Simulation summary

Al3 Ca2 Ge1 in #166 by DFT-r2SCAN → E_form -0.4 eV per atom
Nb3Mo3CuAl in R3 by MACE-MPA-0 (machine-learned potential) → E_form -0.1 eV per atom
Ge5 Pb4 Sn1 in #160 by DFT-PBEsol → E_form 0.2 eV per atom